Within DFT (r2SCAN), Rh3Ni2Co4 (space group C2/m) is found to have a ΔE_hull of 54 meV atom⁻¹, a cohesive energy of 4.92 eV atom⁻¹, a DOS at the Fermi level of 0.96 per eV per atom, a Sommerfeld parameter γ from the bare DOS at EF of 20.34 mJ/(mol K²) and a ρ_calc of 10.2 g/cm³.